DFT results

[DFT-HSE06] In3SbS6 (#11): calculated band-gap energy = 2.3 eV